Computed values

Task: estimate the DFT (r2SCAN) result for ZnBa2Ge in P21/m.
Answer: barium 5d density of states at the Fermi energy per eV per barium atom 0.25, zinc 3d density of states at the Fermi energy per eV per zinc atom 0.002, germanium 4s density of states at the Fermi energy per eV per germanium atom 0.008 and germanium 4p density of states at the Fermi energy per eV per germanium atom 0.17

Q: What does r2SCAN+rVV10 give for LaSb2 in Cmce?
A: The lanthanum 5d density of states at the Fermi energy per eV per lanthanum atom is 0.14, the lanthanum 4f density of states at the Fermi energy per eV per lanthanum atom is 0.056, the antimony 5s density of states at the Fermi energy per eV per antimony atom is 0.019 and the antimony 5p density of states at the Fermi energy per eV per antimony atom is 0.28.

Task: estimate the DFT (r2SCAN) result for Cr3V3As2 in R32.
Answer: vanadium 3d density of states at the Fermi energy per eV per vanadium atom 0.63, chromium 3d density of states at the Fermi energy per eV per chromium atom 0.78, arsenic 4s density of states at the Fermi energy per eV per arsenic atom 0.009 and arsenic 4p density of states at the Fermi energy per eV per arsenic atom 0.070

Task: estimate the DFT (r2SCAN) result for Pd15Ga4Bi in P4/mmm.
Answer: palladium 4d density of states at the Fermi energy per eV per palladium atom 0.68, gallium 4s density of states at the Fermi energy per eV per gallium atom 0.20, gallium 4p density of states at the Fermi energy per eV per gallium atom 0.17, bismuth 6s density of states at the Fermi energy per eV per bismuth atom 0.028 and bismuth 6p density of states at the Fermi energy per eV per bismuth atom 0.23

Task: estimate the DFT (r2SCAN) result for Ga6Rh5 in Immm.
Answer: rhodium 4d density of states at the Fermi energy per eV per rhodium atom 0.37, gallium 4s density of states at the Fermi energy per eV per gallium atom 0.033 and gallium 4p density of states at the Fermi energy per eV per gallium atom 0.18

Task: estimate the DFT (r2SCAN) result for Sn2RhNi in Pmc21.
Answer: nickel 3d density of states at the Fermi energy per eV per nickel atom 0.37, rhodium 4d density of states at the Fermi energy per eV per rhodium atom 0.39, tin 5s density of states at the Fermi energy per eV per tin atom 0.049 and tin 5p density of states at the Fermi energy per eV per tin atom 0.27

Q: What does DFT (r2SCAN) give for NiY8Se4S3 in R-3m?
A: The yttrium 4d density of states at the Fermi energy per eV per yttrium atom is 0.51, the nickel 3d density of states at the Fermi energy per eV per nickel atom is 0.10, the selenium 4p density of states at the Fermi energy per eV per selenium atom is 0.074 and the sulfur 3p density of states at the Fermi energy per eV per sulfur atom is 0.040.

Q: What does r2SCAN+U give for Cu3Sr2BaO6 in P4/mmm?
A: The barium 5d density of states at the Fermi energy per eV per barium atom is 0.012, the strontium 4d density of states at the Fermi energy per eV per strontium atom is 0.069, the copper 3d density of states at the Fermi energy per eV per copper atom is 0.58 and the oxygen 2p density of states at the Fermi energy per eV per oxygen atom is 0.56.

Task: estimate the r2SCAN+U result for BiMn(AsO4)2 in I-4m2.
Answer: bismuth 6s density of states at the Fermi energy per eV per bismuth atom 0.61, bismuth 6p density of states at the Fermi energy per eV per bismuth atom 0.016, manganese 3d density of states at the Fermi energy per eV per manganese atom 0.67, arsenic 4s density of states at the Fermi energy per eV per arsenic atom 0.010, arsenic 4p density of states at the Fermi energy per eV per arsenic atom 0.019 and oxygen 2p density of states at the Fermi energy per eV per oxygen atom 0.29

Q: What does DFT (r2SCAN) give for Ru2PuSiC in Cmcm?
A: The plutonium 6d density of states at the Fermi energy per eV per plutonium atom is 0.36, the plutonium 5f density of states at the Fermi energy per eV per plutonium atom is 1.79, the ruthenium 4d density of states at the Fermi energy per eV per ruthenium atom is 0.70, the silicon 3p density of states at the Fermi energy per eV per silicon atom is 0.17 and the carbon 2p density of states at the Fermi energy per eV per carbon atom is 0.14.

Q: What does r2SCAN+rVV10 give for ordered CoSe0.5S1.5 in P-3m1?
A: The cobalt 3d density of states at the Fermi energy per eV per cobalt atom is 0.78, the selenium 4p density of states at the Fermi energy per eV per selenium atom is 0.94 and the sulfur 3p density of states at the Fermi energy per eV per sulfur atom is 0.55.

Q: What does DFT (r2SCAN) give for Sn4Pt3MgBa2 in P-4m2?
A: The barium 5d density of states at the Fermi energy per eV per barium atom is 0.47, the platinum 5d density of states at the Fermi energy per eV per platinum atom is 0.29, the tin 5s density of states at the Fermi energy per eV per tin atom is 0.041 and the tin 5p density of states at the Fermi energy per eV per tin atom is 0.54.

Q: What does DFT (r2SCAN) give for ZrY2As3 in I4/mmm?
A: The yttrium 4d density of states at the Fermi energy per eV per yttrium atom is 0.27, the zirconium 4d density of states at the Fermi energy per eV per zirconium atom is 0.75, the arsenic 4s density of states at the Fermi energy per eV per arsenic atom is 0.004 and the arsenic 4p density of states at the Fermi energy per eV per arsenic atom is 0.095.

Task: estimate the DFT (r2SCAN) result for In2Mg9Ba in I41/amd.
Answer: barium 5d density of states at the Fermi energy per eV per barium atom 1.12, indium 5s density of states at the Fermi energy per eV per indium atom 0.10 and indium 5p density of states at the Fermi energy per eV per indium atom 0.32

Q: What does DFT (r2SCAN) give for TaCrMn4 in F-43m?
A: The tantalum 5d density of states at the Fermi energy per eV per tantalum atom is 0.50, the chromium 3d density of states at the Fermi energy per eV per chromium atom is 0.67 and the manganese 3d density of states at the Fermi energy per eV per manganese atom is 0.53.

Q: What does DFT (r2SCAN) give for YPtAu2 in I4/mmm?
A: The yttrium 4d density of states at the Fermi energy per eV per yttrium atom is 0.38, the platinum 5d density of states at the Fermi energy per eV per platinum atom is 0.16 and the gold 5d density of states at the Fermi energy per eV per gold atom is 0.10.

Q: What does DFT (r2SCAN) give for Sn2Au2Ag in Immm?
A: The silver 4d density of states at the Fermi energy per eV per silver atom is 0.048, the gold 5d density of states at the Fermi energy per eV per gold atom is 0.086, the tin 5s density of states at the Fermi energy per eV per tin atom is 0.071 and the tin 5p density of states at the Fermi energy per eV per tin atom is 0.56.

Task: estimate the DFT (r2SCAN) result for AlIn2Pd3Zr3 in Amm2.
Answer: zirconium 4d density of states at the Fermi energy per eV per zirconium atom 0.60, palladium 4d density of states at the Fermi energy per eV per palladium atom 0.13, indium 5s density of states at the Fermi energy per eV per indium atom 0.019, indium 5p density of states at the Fermi energy per eV per indium atom 0.13 and aluminum 3p density of states at the Fermi energy per eV per aluminum atom 0.13

Task: estimate the DFT (r2SCAN) result for In7AgCa2 in P-4m2.
Answer: calcium 3d density of states at the Fermi energy per eV per calcium atom 0.18, silver 4d density of states at the Fermi energy per eV per silver atom 0.036, indium 5s density of states at the Fermi energy per eV per indium atom 0.041 and indium 5p density of states at the Fermi energy per eV per indium atom 0.18

Q: What does DFT (r2SCAN) give for CaCu2As2 in I4/mmm?
A: The calcium 3d density of states at the Fermi energy per eV per calcium atom is 0.23, the copper 3d density of states at the Fermi energy per eV per copper atom is 0.12, the arsenic 4s density of states at the Fermi energy per eV per arsenic atom is 0.051 and the arsenic 4p density of states at the Fermi energy per eV per arsenic atom is 0.46.

Q: What does DFT (r2SCAN) give for ordered Hf1.5Ti0.5InC in P3m1?
A: The hafnium 5d density of states at the Fermi energy per eV per hafnium atom is 0.35, the titanium 3d density of states at the Fermi energy per eV per titanium atom is 0.53, the indium 5s density of states at the Fermi energy per eV per indium atom is 0.029, the indium 5p density of states at the Fermi energy per eV per indium atom is 0.10 and the carbon 2p density of states at the Fermi energy per eV per carbon atom is 0.026.

Q: What does DFT (r2SCAN) give for Al3ZnLa4 in P4/mmm?
A: The lanthanum 5d density of states at the Fermi energy per eV per lanthanum atom is 0.80, the lanthanum 4f density of states at the Fermi energy per eV per lanthanum atom is 0.11, the zinc 3d density of states at the Fermi energy per eV per zinc atom is 0.017 and the aluminum 3p density of states at the Fermi energy per eV per aluminum atom is 0.41.

Task: estimate the DFT (r2SCAN) result for ZnAg2Cu in P4mm.
Answer: copper 3d density of states at the Fermi energy per eV per copper atom 0.081, silver 4d density of states at the Fermi energy per eV per silver atom 0.040 and zinc 3d density of states at the Fermi energy per eV per zinc atom 0.006

Q: What does DFT (r2SCAN) give for InMg3Ca6 in P21/m?
A: The calcium 3d density of states at the Fermi energy per eV per calcium atom is 0.66, the indium 5s density of states at the Fermi energy per eV per indium atom is 0.014 and the indium 5p density of states at the Fermi energy per eV per indium atom is 0.69.

Task: estimate the DFT (r2SCAN) result for NbTa2TiC4 in P2/m.
Answer: titanium 3d density of states at the Fermi energy per eV per titanium atom 0.51, tantalum 5d density of states at the Fermi energy per eV per tantalum atom 0.37, niobium 4d density of states at the Fermi energy per eV per niobium atom 0.57 and carbon 2p density of states at the Fermi energy per eV per carbon atom 0.15

Task: estimate the DFT (r2SCAN) result for Zr2Se3 in C2/c.
Answer: zirconium 4d density of states at the Fermi energy per eV per zirconium atom 0.87 and selenium 4p density of states at the Fermi energy per eV per selenium atom 0.13

Q: What does DFT (r2SCAN) give for ZnFe4 in Fmmm?
A: The iron 3d density of states at the Fermi energy per eV per iron atom is 0.51 and the zinc 3d density of states at the Fermi energy per eV per zinc atom is 0.011.

Q: What does DFT (r2SCAN) give for Ni4FeY in P-6m2?
A: The yttrium 4d density of states at the Fermi energy per eV per yttrium atom is 0.36, the iron 3d density of states at the Fermi energy per eV per iron atom is 0.66 and the nickel 3d density of states at the Fermi energy per eV per nickel atom is 0.62.

Q: What does DFT (r2SCAN) give for Sc4Hf2Zr in Immm?
A: The scandium 3d density of states at the Fermi energy per eV per scandium atom is 0.73, the hafnium 5d density of states at the Fermi energy per eV per hafnium atom is 0.70 and the zirconium 4d density of states at the Fermi energy per eV per zirconium atom is 0.56.

Q: What does r2SCAN+rVV10 give for Sr2PdAuSb2 in P-6m2?
A: The strontium 4d density of states at the Fermi energy per eV per strontium atom is 0.12, the palladium 4d density of states at the Fermi energy per eV per palladium atom is 0.24, the gold 5d density of states at the Fermi energy per eV per gold atom is 0.058, the antimony 5s density of states at the Fermi energy per eV per antimony atom is 0.015 and the antimony 5p density of states at the Fermi energy per eV per antimony atom is 0.30.

Task: estimate the DFT (r2SCAN) result for Pt5RhSc2 in Pbam.
Answer: scandium 3d density of states at the Fermi energy per eV per scandium atom 0.34, rhodium 4d density of states at the Fermi energy per eV per rhodium atom 1.28 and platinum 5d density of states at the Fermi energy per eV per platinum atom 0.73

Task: estimate the DFT (r2SCAN) result for Co3CrN4 in I-42m.
Answer: cobalt 3d density of states at the Fermi energy per eV per cobalt atom 0.40, chromium 3d density of states at the Fermi energy per eV per chromium atom 0.41 and nitrogen 2p density of states at the Fermi energy per eV per nitrogen atom 0.14